At the BLYP level, Tl2Ba2CaCu2O8 (I4/mmm) shows a sound velocity, longitudinal of 4.24 km s⁻¹, a transverse acoustic velocity of 2.35 km s⁻¹ and a Debye temperature θ$_{D}$ of 308 K. When it is measured, the Debye temperature is 254 K.

According to MS2, CuDyGe (No. 186) has a sound velocity, longitudinal of 4.51 km s⁻¹, a transverse acoustic velocity of 2.66 km s⁻¹ and a Debye temperature θ$_{D}$ of 331 K.